At the GGA-PBEsol level, Ce1 Pt2 Zn3 in No. 191 shows a volume of the unit cell of 102.7 Å³ and a number of formula units Z of 1.